orthorhombic sodium zinc aluminum sulfide NaZn2AlS4 in Pmn21, no. 31
functional: r²SCAN+rVV10
net moment per formula unit: 0.00 μB

CsCl-type NiMn
functional: PBEsol
magnetic moment: 4.29 μB per formula unit

trigonal MnTiAsBi in P3m1, no. 156
functional: PBE
remark: another spin order may be lower
total magnetic moment: 3.50 μB per formula unit

Rb2BiF5 in Cmcm
functional: r2SCAN
magnetic moment per formula unit: 0.00 μB

tetragonal AlGeTaO6 in P42nm, no. 102
functional: r²SCAN+rVV10
magnetic moment: 0.00 μB/formula unit

cubic NiZn4 intermetallic in Im-3m, no. 229
functional: r2SCAN
magnetic moment: 0.00 μB per formula unit

orthorhombic potassium peroxydicarbonate (KCO3) in P21212, no. 18
functional: r2SCAN
net magnetic moment: 0.00 μB per formula unit

rhombohedral lanthanum molybdenum oxide La6MoO12 in R-3, no. 148
functional: HSE06
net moment: 0.00 μB/formula unit

BaRh3Pb2 in P6/mmm
functional: r2SCAN
total magnetic moment: 0.00 μB/formula unit

cubic dysprosium indium oxide Dy3In5O12 in Ia-3d, no. 230
functional: HSE06+D3
remark: 4f moments left out
magnetic moment: 0.00 μB per formula unit

hexagonal rubidium sodium dysprosium oxide RbNaDy2O4 in P63/mmc, no. 194
functional: r2SCAN
remark: 4f moments left out
magnetic moment per formula unit: 0.00 μB

Pt2ZnGa3 in P-4m2
functional: r2SCAN
magnetic moment: 0.00 μB per formula unit

tetragonal lithium zinc arsenide (LiZnAs) in P4/nmm, no. 129
functional: r2SCAN
total spin moment per formula unit: 0.00 μB

triclinic cobalt hafnium fluoride CoHfF6 in P-1, no. 2
functional: r²SCAN+U
total magnetic moment: 0.00 μB per formula unit

orthorhombic sodium yttrium vanadium oxide NaYV2O6 in Pmn21, no. 31
functional: PBE+U
total spin moment: 0.00 μB/formula unit

beta-barium metaphosphate
functional: r2SCAN
total magnetic moment: 0.00 μB per formula unit